Simulation summary

Hf32O15N32 in P1 by DFT-r2SCAN => unit cell volume (79 atoms) 1013 Å³
BaSrMg2Si2 in P4mm by DFT-r2SCAN => unit cell volume 163.3 Å³, number of formula units Z 1, volume per atom 27.21 Å³
Hf2GeAs3 in P-4m2 by DFT-r2SCAN => unit cell volume (6 atoms) 111.7 Å³
MgHg2Te3 in Cmc21 by PET-OMAD-S (machine-learned potential) => unit cell volume 819.8 Å³, number of formula units Z 4, volume per atom 34.16 Å³
PdCu2In in P4/mmm by DFT-r2SCAN => unit cell volume (Z = 1) 58.40 Å³
Li3Pr8CuTa4O24 in P-1 by DFT-r2SCAN => unit cell volume (Z = 1) 514.4 Å³
Ga3Al2P4As in Cm by PET-MAD-S 1.6+D3(BJ) (machine-learned potential) => unit cell volume 410.8 Å³, number of formula units Z 2
Sr2Ca(PO4)2 in R-3m by DFT-HSE06 => unit cell volume (hexagonal axes) 486.7 Å³, number of formula units Z 3
NbRu5Al4 in P4/mmm by PET-OMAD-S (machine-learned potential) => unit cell volume (10 atoms) 136.7 Å³, volume per atom 13.67 Å³
ScTeSe in P1 by DFT-HSE06 => unit cell volume (Z = 2) 145.2 Å³, volume per atom 24.21 Å³
double perovskite La2NiRuO6 by PBE+U => unit cell volume (Z = 2) 251.4 Å³, volume per atom 12.57 Å³
AlBNAs in Cm by DFT-PBEsol => unit cell volume (Z = 2) 132.9 Å³, volume per atom 16.61 Å³
FeRuAl6 in Pmn21 by DFT-r2SCAN => unit cell volume 259.3 Å³, number of atoms in the cell 16
cubic sodium monosulfide by revPBE+D3 => unit cell volume (Z = 4) 264.5 Å³
wurtzite zinc telluride by CHGNet 0.3.0 (machine-learned potential) => unit cell volume (Z = 2) 118.6 Å³, volume per atom 29.64 Å³
Pb2HfSnO6 in R3m by DFT-PBE => unit cell volume (hexagonal axes, 30 atoms) 433.0 Å³